Calculated properties

[r2SCAN+rVV10] Na2CaThSe4 [P2/m]: me* along b = 0.58 m₀, effective mass of electrons in the [101] direction = 0.59 m₀, effective mass of electrons in the [10−1] direction = 3.6 m₀
[r²SCAN] Zn2CoY8 [C2/m]: Néel temperature = 157 K, mean-field ordering temperature = 228 K, magnon bandwidth W = 124 meV
[r2SCAN+rVV10] C6H6F4N2O3 [P21]: me* along b = 3.1 m₀, electron m* (∥ a) = 4.3 m₀
[r²SCAN] RhW4Ta5 [P4/mmm]: small-sphere absorption in water over the 400–700 nm range = 14 μm²/μm³, small-sphere absorption in water over the 700–1350 nm range = 3.7 μm²/μm³